First-principles data

isoferroplatinum (FePt3), Sn at infinite dilution / DFT (r2SCAN) (remark: it replaces Fe; with a chemical potential of -0.96 eV for the replaced atom) / enthalpy of solution from the pure element: -1.08 eV
Ba2InSbO [P21/m], temperature: 300 K / r²SCAN+rVV10 / lattice thermal conductivity κ_L of an individual 100 nm crystallite along the a axis: 1.3 W/(m·K) / lattice thermal conductivity along the b axis within a single 100 nm grain: 2.2 W/(m·K) / single-grain lattice thermal conductivity κ_l (c axis, 100 nm grain): 1.1 W/(m·K)
TaIrSe4 [Cm] / r²SCAN+rVV10 / hole effective mass at 15° from the a* axis: 0.84 m_e / hole mass along the b-axis: 1.1 m_e / hole effective mass at 15° from the c axis: 2.6 m_e
Cu7As [Pmmn] / r²SCAN+rVV10 / bare conduction-electron plasma energy E_p: 6.17 eV / minimum unscreened plasma energy over polarizations: 3.49 eV / lowest volume plasmon energy E_p: 12.03 eV / quasi-static Q_LSPR (−ε_1/ε_2) at 633 nm: 1.2 / fraction of incident sunlight absorbed by an opaque specimen: 23 % / luminous transmittance T_lum for a 10 nm thin film: 35 %
CoRh2Al8 [Immm] / DFT (r2SCAN) / ΔH_f: -0.54 eV atom⁻¹
Mg2RuIrZn2 [Amm2], SL with (m, n) = (1, 1) / PET-OMat-S (machine-learned potential) / K_0: 118 GPa
Ti2IrAg2 [I4/mmm] / DFT (r2SCAN) / net magnetic moment μ: 0.00 Bohr magnetons per atom
Zn2GeN2 [Pc] / DFT (r2SCAN) / average volume per atom: 13.3 Å³/atom
β-Si3N4 [P63/m], Na on Si's site / DD-RSH-CAM / zero-phonon line energy E_ZPL for capture of an electron by the defect with charge -2: 3.84 eV / relaxation energy for electron capture in charge state -2: 1.49 eV / vertical emission energy for radiative electron capture by the -2 state: 2.36 eV / 300 K emission peak width (FWHM) for capture of a CBM electron by the -2 charge state: 0.85 eV
Mg3Pd2Al7 [R-3m] / DFT (r2SCAN) / minimum Pd–Al interatomic distance: 2.57 Å / Al–Al nearest-neighbor distance: 2.65 Å / minimum Mg–Pd interatomic distance: 3.09 Å / minimum Mg–Al interatomic distance: 3.12 Å
SrLaRh4(110) surface [F-43m], a half layer of Rh termination above SrLaRh2 / DFT (r2SCAN) / surface energy per unit area: 1.50 J m⁻²
CdZnSi2As4 [I-4], biaxial ε_∥ = +2%, (100) plane / DFT-PBEsol / strain-induced change in total energy: 5.664 meV/atom / half-trace of the in-plane stress tensor (compression negative): 1.978 GPa
ThCr2Si2-type BaPd2As2 / hybrid DFT (HSE06) / average volume per atom: 20.9 Å³/atom
Co2PtPd [P4/mmm], +0.5% uniaxial strain along [001] / SevenNet-l3i5 (machine-learned potential) / stress along the uniaxial loading direction (positive for tension): 0.891 GPa
Cs2CrCl2F4 [I4/mmm] / r²SCAN+U+rVV10 / average volume per atom: 21.8 Å³/atom
amorphous GeTeS (atomic ratio Ge:Te:S = 17:33:50) / r²SCAN+rVV10 (remark: a learned potential made the glass; this method failed its lab check; its conductivities tend to be low) / thermal conductivity at 600 K from Allen-Feldman theory: 0.145 W/(m·K)
manganese monosilicide (MnSi) [P21/c], (10-1)-oriented surface / DFT (r2SCAN) / work function: 4.51 eV
Hg34Cd2O35(O3) [C2] / hybrid DFT (HSE06) / ΔH_f: -0.27 eV atom⁻¹
iridium oxide (IrO2) [R-3m] / r²SCAN+rVV10 / average DOS within approximately ±0.2 eV of the Fermi level: 0.850 states/eV per atom / average electron speed at the Fermi level: 2.420 10⁵ m/s
delafossite silver indium oxide, silver vacancy, in equilibrium with the host's decomposition products / r²SCAN with HSE06 band edges / formation energy with the Fermi level at midgap: 1.73 eV
Be2Zn3SSe4 [Cm], neutral Be vacancy (next to 2 S and 2 Se), 30-atom cell / DD-r²SCANH / theoretical width of the largest electronic gap close to E_F: 3.375 eV / theoretical gap between the highest occupied and lowest unoccupied levels: 0.000 eV
BaAu6Ga [R-3m] / DFT (r2SCAN) / unscreened plasma frequency: 4.05 eV / root-mean-square Fermi velocity: 7.82 ×10⁵ m/s / bulk resistivity × electron mean free path: 25.2 ×10⁻¹⁶ Ω m² / minimum plasma frequency: 2.12 eV / largest intraband plasma frequency: 4.72 eV / ρλ along the most favorable axis: 18.7 ×10⁻¹⁶ Ω m²
In2Se2S(110) surface [I41md] / DFT (r2SCAN) / r2SCAN-calculated energy of nondissociative adsorption of CH4: -0.11 eV
Ti2Fe2RhIrAl2 [P-4m2], 57Fe Mössbauer spectrum / DFT (r2SCAN) / ⟨δ⟩ relative to α-Fe: 0.23 mm/s